r²SCAN run on NiSi2P3 [#44] finished: free-carrier plasma energy without interband screening = 2.63 eV, minimum unscreened ħω_p over polarizations = 1.89 eV, lowest plasmon excitation energy = 19.69 eV, solar absorptance αs (opaque) = 59 %, VLT (10 nm film) = 32 %, width of the energy range where the principal components of Re ε differ in sign = 0.11 eV
r²SCAN with HSE06 band edges run on ZnBe3Te4 [#215], F_Te defect, in the growth that favours it most finished: ΔHf (EF = E_VBM + Eg/2) = 2.89 eV
r²SCAN+U run on orthoferrite SmFeO3 [Pnma] finished: modulus of rigidity (G) = 88 GPa, Young's modulus = 228 GPa
r²SCAN+U run on Ca2Mn(PO4)2·2H2O [P-1], at 300 K finished: cubic-to-harmonic force ratio in percent at classical thermal displacements = 15, 100 × τ_4ph⁻¹/τ_total⁻¹ for heat-carrying modes = 9, percentage of lattice thermal conductivity from wave-like tunnelling = 13
r²SCAN run on Sr2NdCu2NbO8 [#140] finished: Neel point ignoring 4f magnetism = 238 K, TMF (4f moments excluded) = 399 K, θCW without 4f moments = -308 K
optPBE-vdW run on TaNi2P2 [#164] finished: density of states within about 0.2 eV of the Fermi energy = 0.564 states/eV per atom
r²SCAN run on CaRh2O6 [#162] (remark: doubtful) finished: GH = 29.87 GPa, VRH-averaged elastic modulus E = 82.19 GPa, elastic stiffness c11 = 196.2 GPa, elastic stiffness c12 = 152.9 GPa, elastic stiffness c13 = 75.22 GPa, elastic stiffness c33 = 104.0 GPa
r²SCAN run on AgCu5Zn4 [#123], Au_Ag defect, 1 in 4 (remark: doubtful) finished: density of states within about 0.4 eV of the Fermi energy = 0.226 states/eV per atom
r²SCAN run on LaCe2Cu4Si4 [#71] finished: n(La 5d) per atom summed over filled states = 2.2, centroid of the occupied La 5d PDOS (EF = 0) = -2.32 eV, n(La 4f) per atom summed over filled states = 0.2, centroid of the occupied La 4f PDOS (EF = 0) = -1.85 eV, n(Ce 5d) per atom summed over filled states = 2.4, centroid of the occupied Ce 5d PDOS (EF = 0) = -2.50 eV
r²SCAN with HSE06 band edges run on Cu2ZnGeSe2S2 [Pmn21], N on Se's site finished: ε(0/1−) − Ev = 0.06 eV, Ec − ε(0/1−) = 1.40 eV
r²SCAN with HSE06 band edges run on Sr3WN4 [#31], W_Sr defect, site 4b at 0.24 0.33 0.5 finished: ε(1+/0) − Ev = 2.73 eV, Ec − ε(1+/0) = 0.40 eV
r²SCAN + SOC run on Zn2SiO4 (zinc silicate) [#121], p-type conduction finished: Seebeck coefficient at 300 K and a carrier concentration of 1e+18 cm⁻³ = 640 μV K⁻¹, Seebeck coefficient at 300 K and a carrier concentration of 1e+19 cm⁻³ = 442 μV K⁻¹, Seebeck coefficient at 300 K and a carrier concentration of 1e+20 cm⁻³ = 249 μV K⁻¹, Seebeck coefficient at 300 K and a carrier concentration of 1e+21 cm⁻³ = 93 μV K⁻¹
r²SCAN + SOC run on Ga8SbAs7 [F-43m], holes (remark: The undoped crystal's own electrons and holes change the coefficient by 10 μV/K or more up to 10¹⁸ per cm³ at 600 K and up to 10¹⁹ at 900 K, and the second set's often at heavier doping and lower temperature too. Those values, of which some even have their sign reversed, hang on the gap, and on giving electrons and holes the same relaxation time. r2SCAN usually makes a gap too narrow. HSE06 gives these bands a gap of 0.83 eV) finished: peak thermoelectric power factor per relaxation time at 300 K = 6.5 ×10¹⁰ W/(m K² s), peak thermoelectric power factor per relaxation time at 600 K = 23 ×10¹⁰ W/(m K² s), peak thermoelectric power factor per relaxation time at 900 K = 44 ×10¹⁰ W/(m K² s)
r²SCAN run on Na2In2B2P4O16(OH)2 [#14] finished: calculated smallest direct band-gap energy Eg,dir = 5.16 eV
r²SCAN with HSE06 band edges run on Li4Ca(BO3)2 [#58], Vac_B defect finished: ε(1−/2−) − Ev = 3.50 eV, Ec − ε(1−/2−) = 3.18 eV, ε(2−/3−) − Ev = 3.75 eV, Ec − ε(2−/3−) = 2.94 eV
GW (G0W0 from HSE06) run on ordered In0.25Al0.75Sb0.25As0.75 [#156], on the lattice of GaAl3SbAs3 finished: calculated lowest direct band-gap energy E_dir = 1.605 eV